First-principles data

formula & symmetry & theory & result \\
\hline
trigonal In$_6$SbAs$_5$ & P3m1 & GGA-PBE & conventional cell volume (12 atoms) 372.1 Å³ \\
tetragonal GaInCu$_2$Se$_4$ & I$\bar{4}$ & PET-OMAD-S (machine-learned potential) & conventional cell volume (16 atoms) 384.2 Å³; volume per atom 24.01 Å³ \\
rhombohedral TiZrBSe & R3m & AM05 & conventional cell volume (hexagonal axes) 184.8 Å³; number of formula units Z 3 \\
orthorhombic MoTa$_2$Zr & Immm & r²SCAN & conventional cell volume 147.8 Å³; number of formula units Z 2; volume per atom 18.47 Å³ \\
rock-salt AgF & Fm$\bar{3}$m & GGA-PBE & conventional cell volume 126.1 Å³; number of formula units Z 4 \\
beta-tridymite SiO2 & P63/mmc & GGA-PBEsol & conventional cell volume (Z = 4) 208.7 Å³; volume per atom 17.39 Å³ \\
rhombohedral Al$_2$BiTiO$_6$ & R3 & GGA-PBEsol & conventional cell volume (hexagonal axes, 30 atoms) 308.9 Å³ \\
orthorhombic SnCaSrS$_4$ & Ama2 & r2SCAN+rVV10 & conventional cell volume 724.1 Å³; number of atoms in the cell 28 \\
C21H15FO2S & P21 & r2SCAN+rVV10 & conventional cell volume (Z = 2) 771.2 Å³ \\
pyrite IrO$_2$ & - & PET-OMat-S (machine-learned potential) & conventional cell volume (12 atoms) 119.9 Å³ \\
tetragonal Sn$_2$ZnBeAs$_4$ & I$\bar{4}$2m & r²SCAN & conventional cell volume 379.7 Å³; number of atoms in the cell 16; volume per atom 23.73 Å³ \\
tetragonal ZrRa$_2$Te$_4$ & I4/mmm & r2SCAN+rVV10 & conventional cell volume (Z = 2) 556.9 Å³ \\
triclinic Ta$_2$NiF$_{12}$ & P$\bar{1}$ & rVV10 & conventional cell volume (15 atoms) 203.3 Å³ \\
Fe2Pt3Ni7 & C2/m & SevenNet-l3i5 (machine-learned potential) & conventional cell volume (24 atoms) 293.9 Å³ \\
Y3Ag2In & P4/mmm & GGA-PBEsol & conventional cell volume (6 atoms) 143.1 Å³ \\
hexagonal NbSe & P$\bar{6}$m2 & HSE06 & conventional cell volume 34.66 Å³; number of formula units Z 1 \\
orthorhombic In$_5$Sr & Cmmm & MACE-MPA-0 (machine-learned potential) & conventional cell volume 340.7 Å³; number of formula units Z 2 \\
trigonal Sn$_2$SiGe$_3$ & P3m1 & MACE-MPA-0 (machine-learned potential) & conventional cell volume 158.6 Å³; number of atoms in the cell 6 \\
NaF3 & R-3m & GGA-PBEsol & conventional cell volume (hexagonal axes, Z = 3) 140.6 Å³ \\
RuO2 & P42/mnm & GGA-PBEsol & conventional cell volume 61.67 Å³; number of formula units Z 2 \\
tetragonal TiCaO$_2$Se & P4/mmm & MACE-MPA-0 (machine-learned potential) & conventional cell volume (5 atoms) 79.79 Å³; volume per atom 15.96 Å³ \\
rhombohedral Al$_6$BAs$_7$ & R3m & r²SCAN & conventional cell volume (hexagonal axes) 909.1 Å³; number of atoms in the cell 42; volume per atom 21.65 Å³ \\
Hf3ZrSe8 & I-42m & SevenNet-l3i5 (machine-learned potential) & conventional cell volume (24 atoms) 576.2 Å³ \\
CuGa2(SeO3)4 & P21/c & r2SCAN+U+rVV10 & conventional cell volume (76 atoms) 1023 Å³ \\
Co5SiP2 & P3 & r2SCAN+rVV10 & conventional cell volume 785.5 Å³; number of formula units Z 9 \\
monoclinic GaKB$_2$O$_5$ & C2 & HSE06 & conventional cell volume (18 atoms) 258.7 Å³ \\
CuAl & Pm-3m & AM05 & conventional cell volume 25.88 Å³; number of atoms in the cell 2 \\
HfTaNb & Cm & GGA-PBEsol & conventional cell volume 112.1 Å³; number of atoms in the cell 6 \\
Ti2TaNbCo2Al10 & I4/mmm & HISS & conventional cell volume 472.3 Å³; number of atoms in the cell 32 \\
trigonal TaFe$_3$Ba$_3$Si$_2$O$_{14}$ & P321 & r²SCAN & conventional cell volume (Z = 1) 334.2 Å³ \\
hexagonal ZnRb$_4$O$_3$ & P6$_3$/mmc & r²SCAN & conventional cell volume 433.9 Å³; number of formula units Z 2 \\
rhombohedral Cd$_7$Se$_5$Te$_2$ & R3m & r²SCAN & conventional cell volume (hexagonal axes, 42 atoms) 1287 Å³; volume per atom 30.65 Å³ \\